Task: estimate the HSE06 hybrid DFT result for La on Hf's site next to La on Hf's site in HfSiO4 (space group I41/amd) (remark: shallow levels aren't counted).
Answer: highest stable charge 1 e and lowest stable charge -2 e

Task: estimate the HSE06 hybrid DFT result for a vacancy–Sn defect pair (V_Zn–Sn_In) in monoclinic InGaZnO4 (IGZO) (space group P2/m, #10) (compositionally ordered alloy) (remark: the host may rearrange around Sn_In–v_Zn(+1); Sn_In–v_Zn can rearrange into a lower defect; shallow levels aren't counted).
Answer: highest stable charge 1 e

Q: What does HSE06 hybrid DFT give for Al on Ti's site next to F on O's site in rutile TiO2 (space group P42/mnm) (remark: sensitive to the host's soft mode; shallow levels aren't counted)?
A: The highest stable charge is 1 e and the lowest stable charge is -1 e.

Task: estimate the HSE06 hybrid DFT result for a vacancy–C defect pair (V_N–C_N) in zinc-blende boron nitride (remark: C_N–v_N can rearrange into a lower defect; shallow levels aren't counted).
Answer: highest stable charge 2 e and lowest stable charge -2 e

Task: estimate the HSE06 hybrid DFT result for a H–Zr defect pair (H_i–Zr_Ga) in β-gallia (space group C2/m, #12) (remark: shallow levels aren't counted).
Answer: highest stable charge 2 e and lowest stable charge 0 e

Q: What does HSE06 hybrid DFT give for substitutional Cl on the C site (Cl_C) in zinc-blende silicon carbide (remark: shallow levels aren't counted)?
A: The highest stable charge is 3 e and the lowest stable charge is 1 e.